Compound & Space group & Theory & Remark & Result \\
\hline
Ca$_{2}$Pb$_{4}$Se$_{3}$S$_{3}$ & Pmmm, orthorhombic & DFT (r2SCAN) & - & unit cell volume 325.9 Å³; number of formula units Z 1 \\
WMo$_{3}$S$_{3}$Se$_{5}$ & P3m1, trigonal & GFN1-xTB (tight binding) & doubtful: it relaxed to a cell whose proportions differ from the given one's by over 8% & unit cell volume 225.9 Å³; number of atoms in the cell 12 \\
CoTeO & P4/nmm & DFT (PBEsol) & - & unit cell volume 102.9 Å³; number of formula units Z 2 \\
Sn$_{6}$SiO$_{8}$ & F$\bar{4}$3m, cubic & MACE-MPA-0 (machine-learned potential) & - & unit cell volume (60 atoms) 1141 Å³ \\
LiPGeO$_{4}$ & I$\bar{4}$, tetragonal & WC & - & unit cell volume 189.4 Å³; number of formula units Z 2 \\
TaWN2 & P3m1 & PET-OMat-S (machine-learned potential) & - & unit cell volume 50.28 Å³; number of atoms in the cell 4 \\
MnFe$_{5}$CoGe & P2/m, monoclinic & DFT (PBEsol) & - & unit cell volume (Z = 2) 177.5 Å³ \\
In$_{4}$Ga$_{4}$As$_{4}$Bi$_{3}$Sb & R3m, rhombohedral & DFT (LDA) & - & unit cell volume (hexagonal axes, 48 atoms) 1378 Å³ \\
Nb2MoGe6 & C222 & PET-OMat-S (machine-learned potential) & - & unit cell volume 290.9 Å³; number of atoms in the cell 18 \\
HfGeO$_{4}$ (hafnium germanate) & I$\bar{4}$m2, tetragonal & DFT (LDA) & - & unit cell volume (12 atoms) 143.7 Å³; volume per atom 11.97 Å³ \\
Pt$_{2}$AlGaGe$_{2}$ & P$\bar{4}$m2, tetragonal & DFT (r2SCAN) & - & unit cell volume (6 atoms) 105.2 Å³ \\
MnFeNiSi & F-43m & DFT (r2SCAN) & - & unit cell volume 178.4 Å³; number of atoms in the cell 16 \\
Hf$_{2}$VCN$_{2}$ & P3m1, trigonal & DFT (PBE) & - & unit cell volume (Z = 1) 65.90 Å³ \\
Gd$_{25}$Mo$_{3}$O$_{48}$ & R$\bar{3}$, rhombohedral & DFT (r2SCAN) & - & unit cell volume (hexagonal axes) 3235 Å³; number of formula units Z 3; volume per atom 14.19 Å³ \\
InGa$_{2}$Al & Pmmm, orthorhombic & SevenNet-l3i5 (machine-learned potential) & doubtful: it relaxed to a cell whose proportions differ from the given one's by over 8% & unit cell volume 82.69 Å³; number of formula units Z 1 \\
Mg$_{3}$NiSb & P2$_{1}$/m, monoclinic & r²SCAN+rVV10 & - & unit cell volume (Z = 2) 203.5 Å³ \\
GaY$_{2}$Ag & Fm$\bar{3}$m, cubic & AM05 & - & unit cell volume 364.5 Å³; number of atoms in the cell 16 \\
Cs4SeTe & R-3m & r²SCAN+D3(BJ) & - & unit cell volume (hexagonal axes) 968.3 Å³; number of formula units Z 3; volume per atom 53.79 Å³ \\
Ba$_{3}$Ga$_{4}$O$_{6}$(AsO$_{4}$)$_{2}$ & P321, trigonal & DFT (r2SCAN) & - & unit cell volume (Z = 1) 333.3 Å³ \\
MgTiRhAl & F-43m & DFT (r2SCAN) & - & unit cell volume 241.4 Å³; number of atoms in the cell 16; volume per atom 15.09 Å³ \\
Hf$_{2}$NbC$_{3}$ & P$\bar{3}$m1, trigonal & SevenNet-0 (machine-learned potential) & - & unit cell volume 72.93 Å³; number of formula units Z 1 \\
HfTaNi4Si4 & Cmmm & MACE-MPA-0 (machine-learned potential) & - & unit cell volume 264.4 Å³; number of formula units Z 2; volume per atom 13.22 Å³ \\
β-magnesium silicide & - & WC & - & unit cell volume 253.8 Å³; number of atoms in the cell 12 \\
Tm$_{3}$Pt$_{4}$Ge$_{4}$ & Immm, orthorhombic & DFT (PBE) & - & unit cell volume 407.4 Å³; number of atoms in the cell 22 \\
Cd$_{3}$FeSe$_{4}$ & Pmm2, orthorhombic & DFT (r2SCAN) & - & unit cell volume 217.2 Å³; number of atoms in the cell 8; volume per atom 27.15 Å³ \\
BaSrSnS3 & P3m1 & r²SCAN+rVV10 & - & unit cell volume (Z = 1) 169.0 Å³ \\
NaTl$_{2}$MoF$_{6}$ & Fm$\bar{3}$m, cubic & DFT (PBE) & - & unit cell volume (Z = 4) 676.8 Å³ \\
La4SnSe3 & I4/mmm & DFT (r2SCAN) & - & unit cell volume (Z = 2) 486.6 Å³ \\
LiCuSe & P4/nmm, tetragonal & hybrid DFT (HSE06) & - & unit cell volume 95.88 Å³; number of formula units Z 2 \\
LuCuO3 & Pbcm & MACE-MPA-0 (machine-learned potential) & - & unit cell volume (20 atoms) 237.5 Å³; volume per atom 11.87 Å³ \\
CaMg & Imma, orthorhombic & MACE-MPA-0 (machine-learned potential) & - & unit cell volume 509.4 Å³; number of atoms in the cell 16 \\
Bi2Te3 & R-3m & PBE+D3(BJ) & - & unit cell volume (hexagonal axes) 501.7 Å³; number of atoms in the cell 15 \\